[DFT-r2SCAN] YPd2Ag in No. 225: unit cell volume = 294.6 Å³, number of formula units Z = 4, volume per atom = 18.41 Å³
[DFT-r2SCAN] ZrTiCuAu in No. 99: volume of the unit cell (Z = 1) = 68.24 Å³
[DFT-PBEsol] MnFe5Ni4 in No. 99: unit cell volume = 107.6 Å³, number of formula units Z = 1
[DFT-r2SCAN] RhNiPt3 in No. 8: conventional cell volume (Z = 2) = 142.8 Å³, volume per atom = 14.28 Å³
[PET-OMAD-S (machine-learned potential)] B4PN3 in Cm: unit-cell volume (16 atoms) = 116.3 Å³
[r²SCAN+rVV10] Ta2Ge in No. 62: volume of the unit cell (12 atoms) = 200.8 Å³, volume per atom = 16.73 Å³
[DFT-PBEsol] Al8P3As5 in No. 3: volume of the unit cell = 351.3 Å³, number of formula units Z = 1
[DFT-PBE] In2GaP3 in No. 156: unit cell volume = 147.4 Å³, number of atoms in the cell = 6
[MACE-MPA-0 (machine-learned potential)] Ca2RhCuGa in No. 44: unit-cell volume = 210.2 Å³, number of formula units Z = 2, volume per atom = 21.02 Å³
[DFT-r2SCAN] SrSc2O4 in No. 15: unit cell volume (Z = 12) = 1123 Å³
[DFT-PBEsol] half-Heusler LuNiSb in No. 216: volume of the unit cell (Z = 4) = 235.6 Å³
[DFT-PBE] ordered Sr0.25Ca0.75 in No. 225: volume of the conventional unit cell (16 atoms) = 717.1 Å³
[HSE06+D3] HfP2O6F2 in P-3m1: unit-cell volume = 152.7 Å³, number of formula units Z = 1
[PET-OMAD-S (machine-learned potential)] AlSiP3 in No. 62: cell volume = 349.5 Å³, number of formula units Z = 4, volume per atom = 17.48 Å³
[DFT-PBEsol] AgY2Ge2 in No. 127: unit-cell volume (10 atoms) = 209.2 Å³
[DFT-PBEsol] La2Zr3Zn2 in No. 160: volume of the conventional unit cell (hexagonal axes, Z = 3) = 496.3 Å³, volume per atom = 23.63 Å³
[DFT-r2SCAN] DyNiSi2 in No. 63: volume of the unit cell (Z = 4) = 256.3 Å³, volume per atom = 16.02 Å³
[DFT (LDA)] Ir2PdZn3 in Cmmm: volume of the unit cell = 157.2 Å³, number of atoms in the cell = 12
[mBEEF] LiIr2CuO6 in R3: unit cell volume (hexagonal axes) = 300.0 Å³, number of atoms in the cell = 30, volume per atom = 9.999 Å³
[r²SCAN+rVV10] Ta3Mo5 in Imm2: unit cell volume (Z = 2) = 260.2 Å³
[DFT-PBEsol] ordered Zn0.5Cd0.5CN2 in No. 10: unit-cell volume (8 atoms) = 94.10 Å³
[DFT-r2SCAN] ZrNb7 in No. 123: cell volume = 148.7 Å³, number of atoms in the cell = 8
[DFT-r2SCAN] EuCuSF in No. 129: unit cell volume = 130.6 Å³, number of formula units Z = 2, volume per atom = 16.33 Å³
[DFT-r2SCAN] Ca7Mn16ZnAs16 in No. 8: cell volume V (Z = 2) = 1719 Å³